{"compound": "tetragonal Ta2NbRu3", "space_group": "P4/mmm, #123", "method": "DFT-r2SCAN", "magnitude of CQ(Nb) [MHz]": 12.3, "frequency of the uppermost Nb NQR line [MHz]": 2.05}
{"compound": "tetragonal Pd4Cu3In", "space_group": "P4/mmm, #123", "method": "DFT-r2SCAN", "magnitude of CQ(In) [MHz]": 35.4, "frequency of the uppermost In NQR line [MHz]": 5.90}
{"compound": "orthorhombic BaAg2GaS4", "space_group": "I222, #23", "method": "DFT-r2SCAN", "magnitude of CQ(S) [MHz]": 19.0, "frequency of the uppermost S NQR line [MHz]": 9.59}
{"compound": "KGa(CO3)2", "space_group": "R-3", "method": "DFT-r2SCAN", "magnitude of CQ(O) [MHz]": 8.13, "frequency of the uppermost O NQR line [MHz]": 2.16}
{"compound": "hexagonal SnSeS", "space_group": "P63mc, #186", "method": "r2SCAN+rVV10", "magnitude of CQ(S) [MHz]": 9.97, "frequency of the uppermost S NQR line [MHz]": 4.98}
{"compound": "monoclinic Na2ThGeSe4", "space_group": "P2/m, #10", "method": "r2SCAN+rVV10", "magnitude of CQ(Ge) [MHz]": 9.41, "frequency of the uppermost Ge NQR line [MHz]": 1.57}
{"compound": "monoclinic SrMnCl5", "space_group": "C2/c, #15", "method": "r2SCAN+U+rVV10", "magnitude of CQ(Mn) [MHz]": 7.97, "frequency of the uppermost Mn NQR line [MHz]": 2.22}
{"compound": "tetragonal BaTc2F11", "space_group": "I4/mcm, #140", "method": "DFT-r2SCAN", "magnitude of CQ(Tc) [MHz]": 37.9, "frequency of the uppermost Tc NQR line [MHz]": 6.01}